DFT results

Within r²SCAN+rVV10, Sr11P10 (I4/mmm) is found to have a ΔE_hull of 67 meV/atom, an E_coh of 3.92 eV/atom, a DOS(EF) of 0.31 per eV per atom, an unrenormalized Sommerfeld coefficient γ0 of 15.5 mJ/(mol K²) and a density ρ of 3.82 g/cm3.